DFT results

[r2SCAN+rVV10] Li2Tl3InBr6 in C2/m: electron density of states mass = 0.72 m_e, effective density of conduction states at 300 K = 1.5e+19 per cm³, distance to the next conduction band = 0.38 eV, hole mass = 0.64 m_e, hole density of states mass = 1.4 m_e, effective density of valence states at 300 K = 4e+19 per cm³
[r2SCAN+SOC] Hf3Pd4As4 in Pm (remark: The undoped crystal's own electrons and holes change the coefficient by 10 μV/K or more up to 10²⁰ per cm³ at 300 K, up to 10²⁰ at 600 K and up to 10²¹ at 900 K, and the second set's often at heavier doping and lower temperature too. Those values, of which some even have their sign reversed, hang on the overlap, and on giving electrons and holes the same relaxation time. r2SCAN can close a real gap. HSE06 gives these bands no gap): undoped Seebeck coefficient (third, 300 K) = -19 μV/K, undoped Seebeck coefficient (third, 600 K) = 0 μV/K, undoped Seebeck coefficient (third, 900 K) = 6 μV/K
[r²SCAN] Ti5Zn2Ga in I4/mmm: elastic constant (C11) = 167 GPa, elastic constant (C12) = 93.8 GPa, elastic constant (C13) = 88.8 GPa, elastic constant (C33) = 159 GPa, elastic constant (C44) = 99.7 GPa, elastic constant (C66) = 86.2 GPa
[r²SCAN] ScHf4NbSi4 in P4/m: field gradient Vzz (Sc) = 0.71 ×10²¹ V/m², field gradient's asymmetry (Sc) = 0.00, quadrupole coupling size (Sc) = 3.76 MHz, highest NQR line (Sc) = 0.807 MHz, field gradient Vzz (Hf) = -3.19 ×10²¹ V/m², field gradient's asymmetry (Hf) = 0.99
[r2SCAN+U+rVV10] Fe2HgRbBr8 in P-1: mean electron effective mass = 43.00 electron masses
[SCAN] MnTiBa2Se6 in P-3m1, +2.25% biaxial strain parallel to (0001), zero out-of-plane strain (remark: not the ground state): net magnetic moment = 0.30 μB per atom
[r2SCAN+rVV10] ScAgBaTe3 in Cmcm: formation energy = -1.35 eV per atom
[GGA-PBEsol] NbLa2LiO6 in R3: hole mass (harmonic mean over directions) = 1.433 m_e
[r²SCAN] PaBaRbO4 in I4mm: mean Bader charge (Rb) = 0.83 e, mean Bader charge (Ba) = 1.59 e, mean Bader charge (Pa) = 2.89 e, mean Bader charge (O) = -1.33 e
[r2SCAN+rVV10] tantalum oxide trifluoride in Cmcm, temp. 300 K: cubic forces at classical thermal displacements percent of harmonic = 16, four phonon percent of heat carrying phonons scattering = 17, tunnelling percent of conductivity = 8
[r²SCAN] Na2CuInF7 in Pnma: net magnetic moment = 0.00 μB per atom
[PET-OMat-S (machine-learned potential)] Ga2AuLa3 in P4/mmm, -2.25% biaxial strain parallel to (001): lowest optical phonon at the zone centre (negative if imaginary) = 49.30 cm⁻¹